Computed values

Q: What does GGA-PBEsol give for sodium lithium phosphide (NaLi<sub>2</sub>P) in R3m, No. 160?
A: The unit cell volume (hexagonal axes, Z = 3) is 229.7 Å³.